Calculated properties

- InPS₄ (100) (I4̄) with an IrO₂ (101) (P4₂/mnm) overlayer: r2SCAN+rVV10 (remark: this method failed a lab check: work of separation) work of separation 1.22 J m⁻²
- La₂O₂(O₂) (Amm2): DFT-r2SCAN high-frequency relative permittivity 4.09, lattice contribution to the static dielectric constant 12.2, optical index n 2.02, optical birefringence 0.122, reflectivity below the band gap 0.114, αel 11.3 Å³ per formula unit
- PbBi₂Te₂Se₂ (R3̄m): r2SCAN+rVV10 distance between the nearest bismuth and tellurium atoms 3.04 Å, distance between the nearest lead and selenium atoms 3.06 Å
- Co₃As (Cmcm): DFT-r2SCAN CIE L* 82, a* coordinate in CIELAB color space 0.00, CIELAB yellow-blue coordinate b* 2, metric chroma C*ab 2
- C₂H₉N₂O₅PTi (P2₁/c): r2SCAN+U+rVV10 mh* (DOS) 4.7 m_0, Nv at 300 K 2.5e+20 per cm³, E(VB) − E(VB−1) 0.00 eV
- Cu₂ZnSi₀.₅Ge₀.₅S₄ (Pmn2₁), configurationally random alloy: DFT-HSE06 theoretical band gap 2.09 eV
- Y₃Sc₂Al₂N₇ (R3̄m), Zr dopant on an Y site (ZrY) (site 2 of 2), 1 in 9: DFT-HSE06 theoretical widest band gap in the vicinity of the Fermi level 0.834 eV, theoretical occupied-unoccupied gap 0.000 eV
- Sc₃TiCo₄ (P4/mmm): DFT-r2SCAN (remark: metallic, and in good metals electrons carry most of the heat) ratio of bulk modulus to shear modulus 1.57, compressional wave velocity 6.01 km/s, transverse elastic wave velocity vt 3.53 km/s, Debye-averaged speed of sound 3.91 km/s, Debye temperature (ΘD) 473 K, minimum lattice thermal conductivity κ_min 1.2 W m-1 K-1
- Ti₇Sn₈SbF₄₈ (P4/mmm): DFT-HSE06 theoretical band gap with SOC 2.37 eV
- SrCd5Se6 (C2/m): PET-OMat-S+D3(BJ) (machine-learned potential) ΘD (elastic) 243.2 K
- Mg2ScTaO6 (R3): r2SCAN+U net magnetization 0.00 μ_B/atom
- CsSeO₃F (P2₁/c): DFT-r2SCAN average QTAIM atomic volume of Cs 35.9 Å^3, average QTAIM atomic volume of Se 8.9 Å^3, average QTAIM atomic volume of O 19.1 Å^3, average QTAIM atomic volume of F 17.3 Å^3
- MgBeSn₂As₄ (I4̄), (100) slab, 14.4 Å film: HISS theoretical smallest direct gap 1.704 eV
- film of KO (010) (Cmce) on NaBr (100) (Fm3̄m): r2SCAN+rVV10 with HSE06 band edges VBM of KO relative to NaBr 2.83 eV, CBM of KO relative to NaBr 1.73 eV
- cubic antiperovskite Mg₃AsN, free holes: r2SCAN with spin–orbit coupling thermopower S with 1e+18 carriers/cm³ at 300 K 462 μV/K, thermopower S with 1e+19 carriers/cm³ at 300 K 268 μV/K, thermopower S with 1e+20 carriers/cm³ at 300 K 108 μV/K, thermopower S with 1e+21 carriers/cm³ at 300 K 43 μV/K
- bixbyite indium sesquioxide, Zn–Zr defect pair (ZnIn–ZrIn): DFT-HSE06 charge-state transition level (+/2+) referenced to the VBM 0.17 eV, charge-state transition level (+/2+) under the CBM 2.43 eV, charge-state transition level (0/+) referenced to the VBM 0.51 eV, charge-state transition level (0/+) under the CBM 2.09 eV
- SrSnSe₂ (P2₁/c): r2SCAN+rVV10 occupation n_5s per Sn atom 1.8, mean energy of the filled tin 5s states measured from the valence band edge -5.83 eV, occupation n_5p per Sn atom 1.9, occupation n_4p per Se atom 4.9, mean energy of the filled selenium 4p states measured from the valence band edge -2.54 eV
- SnGeTe₂ (R3m): r2SCAN and r2SCAN+rVV10 high-frequency relative permittivity 19.2, lattice contribution to the static dielectric constant 8.23, optical index n 4.39, optical birefringence 0.140, reflectivity below the band gap 0.395, αel 25.6 Å³ per formula unit
- WNi₂Pd₅ (Pbam): DFT-r2SCAN V/N 13.9 A^3/atom
- Sc₂Pt₂Si₃ (Cmcm): DFT-r2SCAN V/N 16.4 A^3/atom
- Al₀.₄₃B₀.₃₁Si₀.₁₈Ba₀.₀₈O₀.₈₇₄N₀.₄₅ glass: r2SCAN+rVV10 (remark: a learned potential made the glass) longitudinal acoustic velocity 6.95 km/s, transverse sound velocity 3.84 km/s
- Ca₂LaScS₄ (P2/m): DFT-r2SCAN reflectance dip wavelength 450 nm, reflectance at the dip 8 %
- Sc₂Ti₂O₇ (C2/m), conduction electrons: HSE06 with spin–orbit coupling thermopower S with 1e+18 carriers/cm³ at 600 K -807 μV/K, thermopower S with 1e+19 carriers/cm³ at 600 K -608 μV/K, thermopower S with 1e+20 carriers/cm³ at 600 K -410 μV/K, thermopower S with 1e+21 carriers/cm³ at 600 K -216 μV/K
- CsHoSnCl₆ (P312): r2SCAN+rVV10 in-plane (ab) electron effective mass 2.2 m_0, electron m* (∥ c) 2.9 m_0
- YAu₂Si₂ (I4/mmm): PBEsol with spin–orbit coupling plasma energy ħω_p along a 4.8 eV, plasma energy along the c axis 4.8 eV
- CuMg₂GaS₄ (I4̄2m): DFT-r2SCAN high-frequency relative permittivity 5.21, lattice contribution to the static dielectric constant 2.41, optical index n 2.28, optical birefringence 0.103, reflectivity below the band gap 0.153, αel 23.0 Å³ per formula unit
- SrMgNiF₆ (P3̄1c): r2SCAN+U band-gap shift per unit pressure 9.0 meV/GPa, theoretical slope of Eg versus the natural logarithm of volume -0.68 eV, theoretical V(∂Eg^dir/∂V) -0.68 eV, volume dependence of the magnetic moment, ∂ln m/∂ln V -0.01, incompressibility K 75.3 GPa
- CrAu₃ (Pm3̄m): DFT-r2SCAN ΔHf -0.06 eV atom⁻¹
- PbZnInCl₅ (C2/c): r2SCAN+rVV10 mean energy of the filled indium 5s states measured from the valence band edge -1.61 eV, occupation n_5p per In atom 0.7, occupation n_3p per Cl atom 5.5, mean energy of the filled chlorine 3p states measured from the valence band edge -2.40 eV
- Na₄TeO₅ (I4), +1% biaxial strain in the (110) plane: SCAN electron effective mass 0.48 m_0
- Pd₃Cu₂Au₄ (C2/m): DFT-r2SCAN unscreened plasma frequency 5.88 eV, rms band velocity at the Fermi level 8.69 ×10⁵ m/s, interconnect figure of merit ρλ 12.8 ×10⁻¹⁶ Ω m², minimum plasma frequency 5.15 eV, maximum plasma energy ħω_p 6.43 eV, ρ0λ along the best axis 10.6 ×10⁻¹⁶ Ω m²
- 6H-Ba₃NiRu₂O₉, (101̄0) slab, half a plane of Ba₂Ni₂ termination above O: r2SCAN+U magnetic moment within the atomic spheres of the uppermost Ni atoms 1.47 μB, magnetic moment within the atomic spheres of the uppermost Ru atoms 1.37 μB